DFT results

compound  space group  system  method  result  measured
MgInSn3  Ama2  -  r²SCAN  unscreened Drude plasma energy 3.08 eV; lowest principal unscreened plasma frequency 2.05 eV; lowest bulk plasmon energy 12.56 eV; plasmonic FOM (−Re ε/Im ε) at 633 nm 0.14; solar absorptance of an opaque sample 36 %; visible transmittance T_vis at a film thickness of 10 nm 13 %  -
cubic Rb2KAsBr6  Fm-3m  -  HSE  calculated min. direct gap 3.69 eV; calculated electronic band gap Eg with SOC included 3.62 eV  -
monoclinic barium thiosilicate  P21/m  -  GGA-PBEsol  V/N 26.0 A^3/atom  -
Ga1.792Al0.208O3  R-3c  random alloy  r²SCAN  V/N 9.5 A^3/atom  -
triclinic CsInBr3  P-1  -  r²SCAN+rVV10  mh* at 2° from [101] 0.86 m0; mh* at 23° from [10−1] 10 m0; hole effective mass mh* at 11° from the b* axis 23 m0  -
Sr2CaMoO6  P21/c  Co on Mo's site, in the growth that favours it most  r²SCAN with HSE06 band edges  formation energy (charge 0, Fermi level at VBM) 2.51 eV; formation energy (charge -1, Fermi level at VBM) 3.83 eV; formation energy (charge -2, Fermi level at VBM) 6.01 eV; formation energy (charge -3, Fermi level at VBM) 9.22 eV  -
monoclinic AuZn11In  C2/m  -  r²SCAN  average QTAIM atomic volume of Au 21.7 Å^3; average QTAIM atomic volume of Zn 14.8 Å^3; average QTAIM atomic volume of In 23.3 Å^3  -
α-SnO  P4/nmm  -  r²SCAN+rVV10  formation energy from the elements -1.43 eV per atom  formation enthalpy -66.9 kcal/mol (298 K)